DFT results

Crystal, Symmetry, System, Method, Result
Mg2Hf3Se8 (100), P213, -, r2SCAN+rVV10, VBM depth below vacuum 6.18 eV
Sr2MnSbO6, I4/m, at 600 K, r2SCAN+U, lattice thermal conductivity 2.4 W/(m·K); lattice thermal conductivity κ_l in the absence of isotopic disorder 2.4 W/(m·K); lattice thermal conductivity at a crystallite size of 100 nm 2.1 W/(m·K); lattice thermal diffusivity 0.77 mm²/s; ρc_v 3.11 MJ/(m³ K); heat-capacity-weighted phonon–phonon linewidth in per cent of frequency 6.6
Ta3VO8, Cm, -, r2SCAN+U, electronic DOS at the Fermi energy 0.095 per eV per atom
C14H18N12O8Zn, P-1, -, r2SCAN+rVV10, E above hull 236 meV/atom; atomisation energy per atom 4.71 eV/atom; mass density 1.78 g/cm³